Simulation summary

We ran r2SCAN+rVV10 on a-Se0.48Sb0.35In0.17 (remark: a learned potential made the glass) and found that its density (d) is 5.582 g cm⁻³, its Young's modulus of elasticity is 27.685 GPa, its mean coordination number (MCN) is 3.112, its average bond distance is 2.728 Å and its formation energy is -0.263 eV atom⁻¹.